{"compound": "bismuth silicon oxide", "space_group": "I23, cubic", "system": "missing oxygen atom, 8c position, (x, y, z) = (0.41, 0.41, 0.41), growth chemical potentials minimizing the defect's E_form", "method": "r2SCAN with HSE06 band edges", "formation energy with Fermi level in mid gap [eV]": 0.33}
{"compound": "Na₂PdP₂O₇", "space_group": "C2/c, monoclinic", "system": "missing palladium atom, at the allowed chemical potentials that minimize its formation energy", "method": "r2SCAN with HSE06 band edges", "remark": "further charges may be stable", "formation energy with Fermi level in mid gap [eV]": 2.13}
{"compound": "Y2ScN3", "space_group": "P-3m1", "system": "interstitial H, in the growth that favours it most", "method": "r2SCAN with HSE06 band edges", "formation energy with Fermi level in mid gap [eV]": 0.41}
{"compound": "NaTa₃O₈", "space_group": "Ibam, orthorhombic", "system": "chlorine-for-oxygen substitution, Wyckoff site 8j, x = 0.01, y = 0.83, z = 0, optimal growth conditions for forming the defect", "method": "r2SCAN with HSE06 band edges", "remark": "further charges may be stable", "formation energy with Fermi level in mid gap [eV]": -0.01}
{"compound": "NaAlSiO₄", "space_group": "Pca2₁, orthorhombic", "system": "fluorine-for-oxygen substitution, under growth conditions most conducive to the defect, on the 4a site at (-0.01, 0.62, 0.71)", "method": "r2SCAN with HSE06 band edges", "remark": "further charges may be stable", "formation energy with Fermi level in mid gap [eV]": 0.60}
{"compound": "wolframite-type magnesium molybdate", "space_group": "P2/c, monoclinic", "system": "oxygen interstitial, at the allowed chemical potentials that minimize its formation energy", "method": "r2SCAN with HSE06 band edges", "formation energy with Fermi level in mid gap [eV]": 3.29}
{"compound": "KBH4", "space_group": "P42/nmc", "system": "Dy on K's site, in equilibrium with the phases into which the crystal would decompose", "method": "r2SCAN with HSE06 band edges", "formation energy with Fermi level in mid gap [eV]": 1.81}
{"compound": "Ag₂InGaTe₄", "space_group": "I-4, tetragonal", "system": "tin-for-indium substitution, at the allowed chemical potentials that minimize its formation energy", "method": "r2SCAN+rVV10 with HSE06 band edges", "formation energy with Fermi level in mid gap [eV]": 0.57}
{"compound": "δ-strontium metasilicate", "system": "silicon interstitial, at the allowed chemical potentials that minimize its formation energy", "method": "r2SCAN with HSE06 band edges", "formation energy with Fermi level in mid gap [eV]": 2.80}
{"compound": "Mg₂Cd₃TeS₄", "space_group": "I-4m2, tetragonal", "system": "missing magnesium atom, at the allowed chemical potentials that minimize its formation energy", "method": "r2SCAN+rVV10 with HSE06 band edges", "remark": "further charges may be stable", "formation energy with Fermi level in mid gap [eV]": 1.63}
{"compound": "Cu₂B₂SeS₃", "space_group": "C2, monoclinic", "system": "silicon-for-boron substitution, at the allowed chemical potentials that minimize its formation energy", "method": "r2SCAN with HSE06 band edges", "formation energy with Fermi level in mid gap [eV]": 1.76}
{"compound": "MgBeSn₂P₄", "space_group": "I-4, tetragonal", "system": "tin antisite on the magnesium site, at the allowed chemical potentials that minimize its formation energy", "method": "r2SCAN with HSE06 band edges", "remark": "further charges may be stable", "formation energy with Fermi level in mid gap [eV]": 0.59}
{"compound": "silver fluorophosphate", "space_group": "C2/c, monoclinic", "system": "silver interstitial, at the allowed chemical potentials that minimize its formation energy", "method": "r2SCAN with HSE06 band edges", "remark": "further charges may be stable", "formation energy with Fermi level in mid gap [eV]": 0.99}
{"compound": "Cu₂CdGeSe₂S₂", "space_group": "C2, monoclinic", "system": "magnesium-for-copper substitution, at the allowed chemical potentials that minimize its formation energy", "method": "r2SCAN with HSE06 band edges", "formation energy with Fermi level in mid gap [eV]": 0.57}
{"compound": "cubic Y2O3", "space_group": "Ia-3", "system": "Sn on Y's site, site 8a at 0 0 0, in the growth that favours it most", "method": "r2SCAN with HSE06 band edges", "formation energy with Fermi level in mid gap [eV]": 0.26}
{"compound": "Ge₃SeS₂", "space_group": "P2₁/m, monoclinic", "system": "missing sulfur atom, Wyckoff site 2e at 0.73, 0.25, 0.95, growth conditions giving the lowest defect formation energy", "method": "r2SCAN+rVV10 with HSE06 band edges", "remark": "further charges may be stable", "formation energy with Fermi level in mid gap [eV]": 1.56}
{"compound": "CdPtGeO₅", "space_group": "C2/c, monoclinic", "system": "platinum antisite on the cadmium site, in equilibrium with the host's decomposition products", "method": "r2SCAN with HSE06 band edges", "remark": "further charges may be stable", "formation energy with Fermi level in mid gap [eV]": 2.43}
{"compound": "Cd2ZnO3", "space_group": "Imm2", "system": "interstitial O, in the growth that favours it most", "method": "r2SCAN with HSE06 band edges", "formation energy with Fermi level in mid gap [eV]": 2.39}
{"compound": "aragonite-type praseodymium orthoborate", "system": "fluorine-for-oxygen substitution, 4c position, (x, y, z) = (0.1, 0.25, 0.57), growth chemical potentials minimizing the defect's E_form", "method": "r2SCAN with HSE06 band edges", "formation energy with Fermi level in mid gap [eV]": 0.52}
{"compound": "K₄ZnAs₂", "space_group": "R-3m, rhombohedral", "system": "aluminum-for-zinc substitution, at the allowed chemical potentials that minimize its formation energy", "method": "r2SCAN+rVV10 with HSE06 band edges", "remark": "further charges may be stable", "formation energy with Fermi level in mid gap [eV]": 0.58}
{"compound": "La₃CuSiS₇", "space_group": "P6₃, hexagonal", "system": "silicon antisite on the copper site, at the allowed chemical potentials that minimize its formation energy", "method": "r2SCAN with HSE06 band edges", "remark": "further charges may be stable", "formation energy with Fermi level in mid gap [eV]": 0.87}
{"compound": "scheelite-type calcium molybdenum oxide", "system": "fluorine-for-oxygen substitution, at the allowed chemical potentials that minimize its formation energy", "method": "r2SCAN with HSE06 band edges", "remark": "further charges may be stable", "formation energy with Fermi level in mid gap [eV]": 0.19}
{"compound": "LaTmO₃", "space_group": "Pnma, orthorhombic", "system": "oxygen interstitial, at the allowed chemical potentials that minimize its formation energy", "method": "r2SCAN with HSE06 band edges", "formation energy with Fermi level in mid gap [eV]": -0.19}
{"compound": "Mg₂Sn₂As₃P", "space_group": "C2, monoclinic", "system": "missing arsenic atom, under growth conditions most conducive to the defect, on the 2a site at (0, 0.26, 0)", "method": "r2SCAN+rVV10 with HSE06 band edges", "formation energy with Fermi level in mid gap [eV]": 1.93}
{"compound": "WMoS₄", "space_group": "Cmm2, orthorhombic", "system": "fluorine-for-sulfur substitution, Wyckoff site 4e at 0, 0.12, 0.33, growth conditions giving the lowest defect formation energy", "method": "r2SCAN+rVV10 with HSE06 band edges", "formation energy with Fermi level in mid gap [eV]": 1.42}
{"compound": "AgVO₃·H₂O", "space_group": "Pnma, orthorhombic", "system": "nitrogen-for-oxygen substitution, 4c position, (x, y, z) = (0.12, 0.25, 0.95), growth chemical potentials minimizing the defect's E_form", "method": "r2SCAN+rVV10 with HSE06 band edges", "formation energy with Fermi level in mid gap [eV]": 3.43}
{"compound": "post-aragonite barium carbonate", "system": "potassium-for-barium substitution, at the allowed chemical potentials that minimize its formation energy", "method": "r2SCAN with HSE06 band edges", "remark": "further charges may be stable", "formation energy with Fermi level in mid gap [eV]": -1.22}
{"compound": "Cd2TeSe", "space_group": "I-42d", "system": "interstitial H, in the growth that favours it most", "method": "r2SCAN+rVV10 with HSE06 band edges", "formation energy with Fermi level in mid gap [eV]": 1.57}
{"compound": "MgBe₂Te₃", "space_group": "Cc, monoclinic", "system": "lithium-for-magnesium substitution, at the allowed chemical potentials that minimize its formation energy", "method": "r2SCAN+rVV10 with HSE06 band edges", "formation energy with Fermi level in mid gap [eV]": -0.19}
{"compound": "Mg₂Zn₃SeS₄", "space_group": "I-4m2, tetragonal", "system": "cobalt-for-magnesium substitution, at the allowed chemical potentials that minimize its formation energy", "method": "r2SCAN with HSE06 band edges", "remark": "further charges may be stable", "formation energy with Fermi level in mid gap [eV]": 0.07}
{"compound": "Sr2AlNbO6", "space_group": "Fm-3m", "system": "O vacancy, in the growth that favours it most", "method": "r2SCAN with HSE06 band edges", "formation energy with Fermi level in mid gap [eV]": -0.71}
{"compound": "Cu₂InAlS₄", "space_group": "I-4, tetragonal", "system": "tin-for-indium substitution, at the allowed chemical potentials that minimize its formation energy", "method": "r2SCAN with HSE06 band edges", "formation energy with Fermi level in mid gap [eV]": 0.61}